Simulation summary

Q: What does HSE06 hybrid DFT give for Cu2In3 (P-3m1, trigonal)?
A: The softest optical mode frequency at q = 0 (negative if unstable) is 67.07 1/cm.

Task: estimate the r2SCAN meta-GGA result for barium cyanamide (BaCN2) (R-3m, rhombohedral).
Answer: softest optical mode frequency at q = 0 (negative if unstable) 161.2 1/cm